[DFT (r2SCAN)] Ti4Nb4Mo in I4/mmm: interband ε2 (3 eV) = 16, interband ε2 (5 eV) = 13
[DFT (r2SCAN)] ordered Hg0.6Zn0.4S in R3m: hole mass (harmonic mean over directions) = 0.189 m_e